Simulation summary

r²SCAN run on YTcB₂ [Pnma, No. 62], (1 0 1) surface finished: surface energy = 2.1 J/m2
r²SCAN run on AlTi₄N₃ MAX phase, (101̄0) surface, terminated by half a plane of Ti₄N₂ over AlTi₂N₂ finished: surface energy = 2.9 J/m2
r²SCAN+rVV10 run on Cs₂Si₂Se₅ [C2/c, No. 15], (1 0 0) surface finished: surface energy = 0.2 J/m2
HSE run on Rh₈Al [I4/mmm, No. 139], (1 1 0) surface, 11.3-Å-thick slab (remark: doubtful: it includes the strain energy of another functional's geometry) finished: surface energy = 2.2 J/m2
r²SCAN run on Cr3Al2Ge4 [C2], (20-1) surface finished: surface energy = 1.1 J/m2
r²SCAN run on λ-LaBO₃, (0 1 1) surface finished: surface energy = 0.8 J/m2
r²SCAN run on GdAl2 [Fd-3m], (110) surface, ending in half a plane of Al over GdAl finished: surface energy = 1.4 J/m2
r²SCAN run on Mo₃Al₄Si₂ [C2, No. 5], (1 0 1) surface finished: surface energy = 2.1 J/m2
r²SCAN run on CaPtZn₂ [Cmcm, No. 63], (1 7 0) surface finished: surface energy = 0.9 J/m2
r²SCAN run on Ti₂PdCu₂ [P4/nmm, No. 129], (1 1 2) surface finished: surface energy = 2.0 J/m2
r²SCAN run on VFeRuAl [P4/nmm, No. 129], (1 1 3) surface, non-spin-polarized finished: surface energy = 3.3 J/m2
r²SCAN run on Th₄CN₃ [I4/mmm, No. 139], (0 0 1) surface finished: surface energy = 1.2 J/m2
r²SCAN+U run on MnFe2O4 [R-3], (11-20) surface finished: surface energy = 1.0 J/m2
r²SCAN run on Mn₃Al₅N₈ [P3m1, No. 156], (101̄0) surface finished: surface energy = 1.9 J/m2
r²SCAN run on YNbNi₂Sn₂ [R3m, No. 160], (011̄2) surface, non-spin-polarized finished: surface energy = 1.7 J/m2
r²SCAN run on ZrIrZn [Cmcm, No. 63], (0 1 1) surface finished: surface energy = 1.8 J/m2
r²SCAN run on W3Mo [P2/m], (001) surface, ending in half a plane of Mo over W finished: surface energy = 3.7 J/m2
r²SCAN run on Ca3Pd4As4 [Immm], (017) surface finished: surface energy = 0.8 J/m2
HSE run on Co₈Sn [I4/mmm, No. 139], (1 0 1) surface, 9.7-Å-thick slab (remark: doubtful: it includes the strain energy of another functional's geometry) finished: surface energy = 1.5 J/m2
WC run on ordered LaAs₀.₅Sb₀.₅ [P6₃/mmc, No. 194], (112̄0) surface, 6.6-Å-thick slab (remark: doubtful: it includes the strain energy of another functional's geometry) finished: surface energy = 1.1 J/m2
GGA-PBEsol run on RhZr24O47 [P1], (10-2) surface finished: surface energy = 1.3 J/m2
r²SCAN run on Sc₅Zr₅Ga₆ [Amm2, No. 38], (1 3 1) surface finished: surface energy = 1.8 J/m2
rev-vdW-DF2 run on LiBa₂AgP₂ [P6̄m2, No. 187], (112̄0) surface, 6.7-Å-thick slab (remark: doubtful: it includes the strain energy of another functional's geometry) finished: surface energy = 0.9 J/m2
r²SCAN run on MnCo₅Ga₂ [I4/mmm, No. 139], (1 0 0) surface, 8.0-Å-thick slab finished: surface energy = 1.9 J/m2